Computed values

When intermetallic CaAu2Ga3 in C2/m is calculated with DFT-r2SCAN, the states at the Fermi level per eV per atom of its element (Ca 3d) is 0.33, the states at the Fermi level per eV per atom of its element (Au 5d) is 0.074, the states at the Fermi level per eV per atom of its element (Ga 4s) is 0.058 and the states at the Fermi level per eV per atom of its element (Ga 4p) is 0.38.

When intermetallic Ca2Cu3Ga4 in Fmmm is calculated with DFT-r2SCAN, the states at the Fermi level per eV per atom of its element (Ca 3d) is 0.51, the states at the Fermi level per eV per atom of its element (Cu 3d) is 0.089, the states at the Fermi level per eV per atom of its element (Ga 4s) is 0.073 and the states at the Fermi level per eV per atom of its element (Ga 4p) is 0.43.

We ran DFT-r2SCAN on LaFeNiP2 in I-4m2 and found that its states at the Fermi level per eV per atom of its element (La 5d) is 0.65, its states at the Fermi level per eV per atom of its element (La 4f) is 0.13, its states at the Fermi level per eV per atom of its element (Fe 3d) is 0.78, its states at the Fermi level per eV per atom of its element (Ni 3d) is 0.50 and its states at the Fermi level per eV per atom of its element (P 3p) is 0.28.

When yttrium antimonide (YSb2) in Pnma is calculated with r2SCAN+rVV10, the states at the Fermi level per eV per atom of its element (Y 4d) is 0.52, the states at the Fermi level per eV per atom of its element (Sb 5s) is 0.039 and the states at the Fermi level per eV per atom of its element (Sb 5p) is 0.49.

When Pt5GaP in P4/mmm is calculated with DFT-r2SCAN, the states at the Fermi level per eV per atom of its element (Pt 5d) is 0.14, the states at the Fermi level per eV per atom of its element (Ga 4s) is 0.033, the states at the Fermi level per eV per atom of its element (Ga 4p) is 0.092 and the states at the Fermi level per eV per atom of its element (P 3p) is 0.060.

We ran DFT-r2SCAN on intermetallic Ta3MoCr8 in P3m1 and found that its states at the Fermi level per eV per atom of its element (Ta 5d) is 0.67, its states at the Fermi level per eV per atom of its element (Mo 4d) is 1.25 and its states at the Fermi level per eV per atom of its element (Cr 3d) is 1.00.

When intermetallic MoNi4Pt3 in I4/mmm is calculated with DFT-r2SCAN, the states at the Fermi level per eV per atom of its element (Mo 4d) is 1.61, the states at the Fermi level per eV per atom of its element (Ni 3d) is 0.85 and the states at the Fermi level per eV per atom of its element (Pt 5d) is 0.54.

We ran DFT-r2SCAN on intermetallic YPd4In6 in I-42m and found that its states at the Fermi level per eV per atom of its element (Y 4d) is 0.52, its states at the Fermi level per eV per atom of its element (Pd 4d) is 0.15, its states at the Fermi level per eV per atom of its element (In 5s) is 0.037 and its states at the Fermi level per eV per atom of its element (In 5p) is 0.34.

We ran DFT-r2SCAN on orthorhombic MoRuP and found that its states at the Fermi level per eV per atom of its element (Mo 4d) is 0.76, its states at the Fermi level per eV per atom of its element (Ru 4d) is 0.34 and its states at the Fermi level per eV per atom of its element (P 3p) is 0.053.

When barium silver silicide (Ba5AgSi2) in I4/mcm is calculated with DFT-r2SCAN, the states at the Fermi level per eV per atom of its element (Ba 5d) is 0.59, the states at the Fermi level per eV per atom of its element (Ag 4d) is 0.011 and the states at the Fermi level per eV per atom of its element (Si 3p) is 0.44.

When intermetallic Cu3Au2Zn4 in C2/m is calculated with DFT-r2SCAN, the states at the Fermi level per eV per atom of its element (Cu 3d) is 0.088, the states at the Fermi level per eV per atom of its element (Au 5d) is 0.064 and the states at the Fermi level per eV per atom of its element (Zn 3d) is 0.006.

We ran DFT-r2SCAN on intermetallic Sc3CoBi in P21/m and found that its states at the Fermi level per eV per atom of its element (Sc 3d) is 0.71, its states at the Fermi level per eV per atom of its element (Co 3d) is 0.46, its states at the Fermi level per eV per atom of its element (Bi 6s) is 0.010 and its states at the Fermi level per eV per atom of its element (Bi 6p) is 0.12.

When NbAuGaAl in Pmmm is calculated with DFT-r2SCAN, the states at the Fermi level per eV per atom of its element (Nb 4d) is 0.56, the states at the Fermi level per eV per atom of its element (Au 5d) is 0.059, the states at the Fermi level per eV per atom of its element (Ga 4s) is 0.014, the states at the Fermi level per eV per atom of its element (Ga 4p) is 0.094 and the states at the Fermi level per eV per atom of its element (Al 3p) is 0.087.

When Fe2MnGa in I4/mmm is calculated with DFT-r2SCAN, the states at the Fermi level per eV per atom of its element (Fe 3d) is 1.02, the states at the Fermi level per eV per atom of its element (Mn 3d) is 0.72, the states at the Fermi level per eV per atom of its element (Ga 4s) is 0.028 and the states at the Fermi level per eV per atom of its element (Ga 4p) is 0.30.

We ran DFT-r2SCAN on Y3Rh9Sn3B2 in P-62m and found that its states at the Fermi level per eV per atom of its element (Y 4d) is 0.22, its states at the Fermi level per eV per atom of its element (Rh 4d) is 0.33, its states at the Fermi level per eV per atom of its element (Sn 5s) is 0.022, its states at the Fermi level per eV per atom of its element (Sn 5p) is 0.20 and its states at the Fermi level per eV per atom of its element (B 2p) is 0.13.

When SrP3 in C2/m is calculated with DFT-r2SCAN, the states at the Fermi level per eV per atom of its element (Sr 4d) is 0.002 and the states at the Fermi level per eV per atom of its element (P 3p) is 0.006.